Calculated properties

* OsRuLu4 (Cmmm): r2SCAN unit-cell volume 275.4 Å³, number of formula units Z 2
* AlNa2F5 (C2/m): HSE06 unit-cell volume (Z = 2) 198.3 Å³
* V2Li7F11 (C2/m): r²SCAN+U unit-cell volume (40 atoms) 381.2 Å³, volume per atom 9.530 Å³
* wurtzite CrN: r2SCAN unit-cell volume (Z = 2) 43.40 Å³, volume per atom 10.85 Å³